Calculated properties

Task: estimate the r²SCAN+rVV10 with HSE06 band edges result for Cmcm ScSi(001) on P63mc AlN(10-10) (remark: this method failed a lab check: a barrier's change between two metals on one substrate).
Answer: Schottky barrier Φn 2.12 eV and Schottky barrier Φp 3.53 eV

Q: What does HSE06 hybrid DFT give for LuH3 (P-3c1)?
A: The total magnetic moment per atom is 0.00 μ_B/atom.

Q: What does r2SCAN meta-GGA give for InPd6Ca (P-6m2)?
A: The modulus of rigidity (G) is 32.5 GPa, the Young's modulus (Y) is 90.0 GPa, the lateral contraction ratio ν is 0.39, the density ρ is 9.95 g cm⁻³, the hydrostatic bulk modulus is 131 GPa and the universal elastic anisotropy (AU) is 0.42.

Q: What does r2SCAN meta-GGA give for ZrMg14Sc (P4/mmm)?
A: The absorptive part of the interband relative permittivity at 3 eV is 11 and the absorptive part of the interband relative permittivity at 5 eV is 1.6.